DFT results

## POCl₃ (Pmn2₁, orthorhombic)
rev-vdW-DF2 results
unit cell volume (Z = 2): 277.4 Å³

## Ti₂NbVSi₄ (Pmmm, orthorhombic)
r2SCAN results
volume of the conventional unit cell (8 atoms): 115.0 Å³